First-principles data

DFT-PBEsol predicts that Co2La2O5 in C2/c has a unit cell volume (36 atoms) of 434.0 Å³.
DFT-r2SCAN predicts that ZnCdMgSe2S in P2_1 has a unit cell volume (12 atoms) of 295.4 Å³.